First-principles data

Calculations on HfNbSi2As2 (space group P4mm) with DFT (PBEsol) yield a lowest zone-center optical phonon frequency (negative if imaginary) of 104.7 1/cm, a ρ_ab (phonon-limited, 300 K) of 14.47 μΩ·cm, a phonon-limited electrical resistivity ρ_c at room temperature of 67.04 μΩ·cm, an electron-phonon coupling parameter of 0.226 and an electronic mean free path at room temperature of 12.86 nm.
Calculations on tetragonal ruthenium silicide (Ru2Si) (space group I4/mmm) (constrained to the Pt2Si lattice) with DFT (PBEsol) yield a lowest zone-center optical phonon frequency (negative if imaginary) of 136.1 1/cm.
Calculations on tetragonal iron cobalt germanide (FeCo4Ge3) (space group P4/mmm) with PET-OMat-S (machine-learned potential) yield a lowest zone-center optical phonon frequency (negative if imaginary) of 51.23 1/cm.
With DFT (PBEsol), we obtain for tetragonal intermetallic PdNi2Al (space group P4/mmm) (at p = 7.5 GPa) a lowest zone-center optical phonon frequency (negative if imaginary) of 167.2 1/cm.
With PET-OMat-S (machine-learned potential), we obtain for stannite-type copper manganese tin sulfide (+1.5% biaxial (110) strain at constant perpendicular cell length) a lowest zone-center optical phonon frequency (negative if imaginary) of 71.43 1/cm.
With r2SCAN meta-GGA, we obtain for cubic Ca3PBr3 (space group Pm-3m) a lowest zone-center optical phonon frequency (negative if imaginary) of 45.95 1/cm, an average κ_L at room temperature of 2.341 W/m-K and an orientation-averaged phonon thermal conductivity at room temperature for isotopically pure material of 2.370 W/m-K.
With DFT (PBEsol), we obtain for monoclinic CsHSe (space group P2_1/m) a lowest zone-center optical phonon frequency (negative if imaginary) of 15.94 1/cm, a mean high-frequency relative permittivity of 3.207 and an orientationally averaged refractive index in the long-wavelength limit of 1.791.
With DFT (PBEsol), we obtain for tetragonal cerium cobalt germanide (CeCoGe3) (space group I4mm) (+0.5% strain applied along the [100] axis) a lowest zone-center optical phonon frequency (negative if imaginary) of 109.0 1/cm.
With BEEF-vdW, we obtain for cubic intermetallic TiRuCoGa (space group F-43m) (at p = 4 GPa) a lowest zone-center optical phonon frequency (negative if imaginary) of 227.1 1/cm.
Calculations on Ga6P2As3Sb (space group P-4m2) (on the lattice of In6P2As3Sb) with DFT (PBEsol) yield a lowest zone-center optical phonon frequency (negative if imaginary) of 44.21 1/cm.
With DFT (PBEsol), we obtain for Cs2AgIrCl6 (space group P-3m1) a lowest zone-center optical phonon frequency (negative if imaginary) of 41.84 1/cm, a mean high-frequency relative permittivity of 3.293, an orientationally averaged refractive index in the long-wavelength limit of 1.815 and a birefringence Δn (n_e − n_o) of 0.110.
With MACE-MPA-0 (machine-learned potential), we obtain for trigonal TiMo3Si2C6 (space group P3m1) (-1.5% strain applied along the [0001] axis) a lowest zone-center optical phonon frequency (negative if imaginary) of -127.4 1/cm.
Calculations on trigonal Al6P5As (space group P3m1) (at p = 1 GPa) with DFT (PBEsol) yield a lowest zone-center optical phonon frequency (negative if imaginary) of 54.36 1/cm, an average κ_L at room temperature of 43.98 W/m-K, an in-plane (⊥ c) lattice thermal conductivity at room temperature of 52.79 W/m-K and an orientation-averaged phonon thermal conductivity at room temperature for isotopically pure material of 43.98 W/m-K.
Calculations on B19 WIr (space group Pmma) with PET-OMat-S (machine-learned potential) yield a lowest zone-center optical phonon frequency (negative if imaginary) of 84.89 1/cm.
Calculations on cubic intermetallic IrPdCuGa (space group F-43m) (biaxial ε_∥ = +1%, (001) plane) with SOGGA yield a lowest zone-center optical phonon frequency (negative if imaginary) of 146.2 1/cm.
Calculations on GaAl3P2As2 (space group Amm2) (at 2 GPa) with DFT (PBEsol) yield a lowest zone-center optical phonon frequency (negative if imaginary) of 69.34 1/cm, an average κ_L at room temperature of 35.17 W/m-K and an orientation-averaged phonon thermal conductivity at room temperature for isotopically pure material of 35.72 W/m-K.
With PET-OMat-S (machine-learned potential), we obtain for trigonal strontium lead sulfide (Sr2PbS3) (space group P-3m1) a lowest zone-center optical phonon frequency (negative if imaginary) of 44.16 1/cm.
Calculations on rhombohedral intermetallic LaCu2Ga (space group R-3m) with HSE06 hybrid DFT yield a lowest zone-center optical phonon frequency (negative if imaginary) of 56.50 1/cm.
Calculations on monoclinic In5PAs2Sb2 (space group C2/m) (sheared by +2.25% between the [001] and [010] axes) with PET-MAD-S 1.6 (machine-learned potential) yield a lowest zone-center optical phonon frequency (negative if imaginary) of 23.23 1/cm.
Calculations on zinc-blende aluminium antimonide (sheared by +1.5% between the [110] and [001] axes) with HSE06 hybrid DFT yield a lowest zone-center optical phonon frequency (negative if imaginary) of 317.5 1/cm.
With PET-OMat-S (machine-learned potential), we obtain for TaNb2P5 (space group Cmc21) a lowest zone-center optical phonon frequency (negative if imaginary) of 23.02 1/cm.
Calculations on Cd2HgZnS4 (space group Amm2) with PET-OMAD-S (machine-learned potential) yield a lowest zone-center optical phonon frequency (negative if imaginary) of 27.14 1/cm, an average κ_L at room temperature of 2.374 W/m-K and an orientation-averaged phonon thermal conductivity at room temperature for isotopically pure material of 2.428 W/m-K.
Calculations on tetragonal In4Sn2TeS (space group I-4) (constrained to the Ga4Sn2TeS lattice) with DFT (PBEsol) yield a lowest zone-center optical phonon frequency (negative if imaginary) of -43.66 1/cm.
With r2SCAN meta-GGA, we obtain for monoclinic Ba4SrAu2S7O (space group Cm) (biaxial ε_∥ = +1.5%, (100) plane) a lowest zone-center optical phonon frequency (negative if imaginary) of 40.39 1/cm.